Computed values

formula; space group; theory; result
Sc5Mg2RuIr2; P4/mbm, no. 127; DFT (r2SCAN); "mean Bader basin volume V_Bader of Sc 12.5 Å3; mean Bader basin volume V_Bader of Mg 16.5 Å3; mean Bader basin volume V_Bader of Ru 34.3 Å3; mean Bader basin volume V_Bader of Ir 36.0 Å3"
Ti6VRh5; Immm; DFT (r2SCAN); "mean Bader basin volume V_Bader of Ti 9.9 Å3; mean Bader basin volume V_Bader of V 14.1 Å3; mean Bader basin volume V_Bader of Rh 20.4 Å3"
ScMo2O7F; P2/c, no. 13; DFT (r2SCAN); "mean Bader basin volume V_Bader of Sc 8.2 Å3; mean Bader basin volume V_Bader of Mo 9.2 Å3; mean Bader basin volume V_Bader of O 14.2 Å3; mean Bader basin volume V_Bader of F 15.9 Å3"
FeBO3; P6_3/mmc, no. 194; r²SCAN+U; "mean Bader basin volume V_Bader of Fe 7.8 Å3; mean Bader basin volume V_Bader of B 1.6 Å3; mean Bader basin volume V_Bader of O 15.7 Å3"
YPd3; P6_3/mmc, no. 194; DFT (r2SCAN); "mean Bader basin volume V_Bader of Y 13.4 Å3; mean Bader basin volume V_Bader of Pd 18.6 Å3"
Zr2InS; R3m, no. 160; DFT (r2SCAN); "mean Bader basin volume V_Bader of Zr 16.8 Å3; mean Bader basin volume V_Bader of In 29.3 Å3; mean Bader basin volume V_Bader of S 20.3 Å3"
Cs3Al2P3; P2_1/m, no. 11; r²SCAN+rVV10; "mean Bader basin volume V_Bader of Cs 35.4 Å3; mean Bader basin volume V_Bader of Al 6.6 Å3; mean Bader basin volume V_Bader of P 38.2 Å3"
Ca6RhAg2; P-62m; DFT (r2SCAN); "mean Bader basin volume V_Bader of Ca 17.4 Å3; mean Bader basin volume V_Bader of Rh 52.2 Å3; mean Bader basin volume V_Bader of Ag 49.5 Å3"
La2MgIr4Sn3; P-4m2; DFT (r2SCAN); "mean Bader basin volume V_Bader of La 22.0 Å3; mean Bader basin volume V_Bader of Mg 6.0 Å3; mean Bader basin volume V_Bader of Ir 26.7 Å3; mean Bader basin volume V_Bader of Sn 19.5 Å3"
CsTlTcF6; P4_2nm, no. 102; DFT (r2SCAN); "mean Bader basin volume V_Bader of Cs 36.6 Å3; mean Bader basin volume V_Bader of Tl 33.5 Å3; mean Bader basin volume V_Bader of Tc 10.6 Å3; mean Bader basin volume V_Bader of F 17.1 Å3"
Fr2Ni3S4; Fmmm; r²SCAN+rVV10; "mean Bader basin volume V_Bader of Fr 39.0 Å3; mean Bader basin volume V_Bader of Ni 13.6 Å3; mean Bader basin volume V_Bader of S 25.6 Å3"
Ta4NiSi; P4/mcc; DFT (r2SCAN); "mean Bader basin volume V_Bader of Ta 16.1 Å3; mean Bader basin volume V_Bader of Ni 14.1 Å3; mean Bader basin volume V_Bader of Si 16.3 Å3"
LiTa6O15; Pmc21; DFT (r2SCAN); "mean Bader basin volume V_Bader of Li 3.5 Å3; mean Bader basin volume V_Bader of Ta 10.7 Å3; mean Bader basin volume V_Bader of O 14.8 Å3"
La2CuAg2; Amm2, no. 38; DFT (r2SCAN); "mean Bader basin volume V_Bader of La 24.2 Å3; mean Bader basin volume V_Bader of Cu 20.2 Å3; mean Bader basin volume V_Bader of Ag 27.3 Å3"
Li4MnFeO6; C2, no. 5; r²SCAN+U; "mean Bader basin volume V_Bader of Li 2.8 Å3; mean Bader basin volume V_Bader of Mn 6.5 Å3; mean Bader basin volume V_Bader of Fe 6.7 Å3; mean Bader basin volume V_Bader of O 12.7 Å3"
Rb2LiCuCl6; Fm-3m, no. 225; DFT (r2SCAN); "mean Bader basin volume V_Bader of Rb 26.4 Å3; mean Bader basin volume V_Bader of Li 3.8 Å3; mean Bader basin volume V_Bader of Cu 9.4 Å3; mean Bader basin volume V_Bader of Cl 29.1 Å3"
Gd3NCl6; P-1, no. 2; DFT (r2SCAN); "mean Bader basin volume V_Bader of Gd 16.2 Å3; mean Bader basin volume V_Bader of N 15.1 Å3; mean Bader basin volume V_Bader of Cl 29.5 Å3"
CsBaVS4; Pnma, no. 62; r²SCAN+rVV10; "mean Bader basin volume V_Bader of Cs 36.3 Å3; mean Bader basin volume V_Bader of Ba 26.8 Å3; mean Bader basin volume V_Bader of V 9.4 Å3; mean Bader basin volume V_Bader of S 32.4 Å3"
Na2NpS3; C2/m, no. 12; DFT (r2SCAN); "mean Bader basin volume V_Bader of Na 9.4 Å3; mean Bader basin volume V_Bader of Np 19.1 Å3; mean Bader basin volume V_Bader of S 33.6 Å3"
Li2Rh2P; P4/mbm, no. 127; DFT (r2SCAN); "mean Bader basin volume V_Bader of Li 3.6 Å3; mean Bader basin volume V_Bader of Rh 23.6 Å3; mean Bader basin volume V_Bader of P 18.9 Å3"
RbAg(HF2)2; I222, no. 23; DFT (r2SCAN); "mean Bader basin volume V_Bader of Rb 24.1 Å3; mean Bader basin volume V_Bader of Ag 22.3 Å3; mean Bader basin volume V_Bader of H 0.9 Å3; mean Bader basin volume V_Bader of F 15.6 Å3"
CaGeF6; P312, no. 149; DFT (r2SCAN); "mean Bader basin volume V_Bader of Ca 12.1 Å3; mean Bader basin volume V_Bader of Ge 5.4 Å3; mean Bader basin volume V_Bader of F 15.0 Å3"
LiGd(CO3)2; C2/c, no. 15; DFT (r2SCAN); "mean Bader basin volume V_Bader of Li 3.0 Å3; mean Bader basin volume V_Bader of Gd 14.0 Å3; mean Bader basin volume V_Bader of C 3.0 Å3; mean Bader basin volume V_Bader of O 13.6 Å3"
HfMn2Pd8; C2/m, no. 12; DFT (r2SCAN); "mean Bader basin volume V_Bader of Hf 12.2 Å3; mean Bader basin volume V_Bader of Mn 11.4 Å3; mean Bader basin volume V_Bader of Pd 16.7 Å3"